Computed values

Compound & Space group & Theory & Result \\
\hline
LiO$_{2}$ & P4/mbm, #127 & r2SCAN meta-GGA & volume of the unit cell 49.02 Å³; number of atoms in the cell 6; volume per atom 8.170 Å³ \\
SrThF$_{6}$ & Fm$\bar{3}$m, #225 & r2SCAN+SOC & volume of the unit cell 806.7 Å³; number of formula units Z 4; volume per atom 25.21 Å³ \\
In4Hf2SnO12 & P1 & r2SCAN meta-GGA & volume of the unit cell 232.9 Å³; number of formula units Z 1; volume per atom 12.26 Å³ \\
Al6Co3Ce & Cmcm & r2SCAN meta-GGA & volume of the unit cell 612.4 Å³; number of atoms in the cell 40 \\
B1 AlN & - & CHGNet 0.3.0 (machine-learned potential) & volume of the unit cell (8 atoms) 67.18 Å³ \\
Mg$_{3}$ZnO$_{4}$ & P3m1, #156 & GGA-PBE & volume of the unit cell 97.97 Å³; number of formula units Z 1; volume per atom 12.25 Å³ \\
Ti & P6/mmm & PET-OMat-S (machine-learned potential) & volume of the unit cell (3 atoms) 51.43 Å³ \\
LaAg$_{3}$Sb$_{2}$ & P4/nmm, #129 & r2SCAN+rVV10 & volume of the unit cell (Z = 12) 1675 Å³ \\
Cd3ZnSe4 & Amm2 & HSE06 hybrid DFT & volume of the unit cell (16 atoms) 439.4 Å³ \\
MgZn3O4 & Pm-3m & PW91 & volume of the unit cell 79.68 Å³; number of atoms in the cell 8 \\
Ba$_{2}$Sb$_{2}$Te$_{5}$ & P2$_{1}$, #4 & HSEsol & volume of the unit cell (36 atoms) 1283 Å³ \\
1T-SnSe$_{2}$ & P$\bar{3}$m1, #164 & HSE06+D3(BJ) & volume of the unit cell (3 atoms) 74.35 Å³ \\
CdMg4O5 & I-4m2 & SCAN & volume of the unit cell 251.2 Å³; number of atoms in the cell 20 \\
Ba$_{2}$HfOS$_{3}$ & Immm, #71 & vdW-DF-cx & volume of the unit cell (14 atoms) 333.5 Å³ \\
CdMgSSe & P3m1, #156 & GGA-PBEsol & volume of the unit cell 101.0 Å³; number of formula units Z 1; volume per atom 25.26 Å³ \\
Au$_{2}$MgSiO$_{4}$ & C2/m, #12 & MACE-MPA-0+D3(BJ) (machine-learned potential) & volume of the unit cell 180.8 Å³; number of atoms in the cell 16; volume per atom 11.30 Å³ \\
Cu$_{4}$Ag$_{3}$In$_{3}$Sn$_{2}$ & R3m, #160 & PET-OMat-S (machine-learned potential) & volume of the unit cell (hexagonal axes, 36 atoms) 737.0 Å³ \\
SiGe$_{5}$ & P$\bar{4}$m2, #115 & GGA-PBEsol & volume of the unit cell 267.4 Å³; number of formula units Z 2; volume per atom 22.28 Å³ \\
CsCl-type TlI & Pm-3m & r2SCAN+rVV10 & volume of the unit cell (Z = 1) 73.86 Å³ \\
BiB$_{3}$SeS$_{5}$ & P2$_{1}$/c, #14 & r2SCAN+rVV10 & volume of the unit cell 902.4 Å³; number of atoms in the cell 40 \\
ScCuO$_{2}$ & C2/m, #12 & AM05 & volume of the unit cell (Z = 2) 101.1 Å³ \\
RuCu & Pm$\bar{3}$m, #221 & optB88-vdW & volume of the unit cell (2 atoms) 25.88 Å³; volume per atom 12.94 Å³ \\
CsRb2Ir3O6 & Cm & MACE-MPA-0 (machine-learned potential) & volume of the unit cell (Z = 2) 367.0 Å³; volume per atom 15.29 Å³ \\
NaCl-type InP & - & GGA-PBE & volume of the unit cell (Z = 4) 170.3 Å³ \\
SrTm$_{2}$Fe$_{6}$As$_{6}$ & Immm, #71 & GGA-PBE & volume of the unit cell (30 atoms) 485.1 Å³ \\
FeCo2Pd & P4mm & AM05 & volume of the unit cell (4 atoms) 46.98 Å³ \\
Ta$_{3}$Re & Fm$\bar{3}$m, #225 & GGA-PBEsol & volume of the unit cell (16 atoms) 265.9 Å³ \\
PdNiGeSi & Pmn2$_{1}$, #31 & GGA-PBE & volume of the unit cell (8 atoms) 115.8 Å³ \\
rock-salt LiBr & - & PET-OMat (a learned potential that was trained on PBE), at its own relaxed structure and not DFT's & volume of the unit cell (Z = 4) 167.1 Å³ \\
RhSb & Pnma & r2SCAN meta-GGA & volume of the unit cell 149.0 Å³; number of formula units Z 4 \\
Ag$_{5}$Al$_{4}$ & I4/mmm, #139 & r2SCAN meta-GGA & volume of the unit cell 295.3 Å³; number of atoms in the cell 18 \\
Hf$_{2}$BP & P6$_{3}$/mmc, #194 & r2SCAN meta-GGA & volume of the unit cell 129.0 Å³; number of atoms in the cell 8; volume per atom 16.12 Å³ \\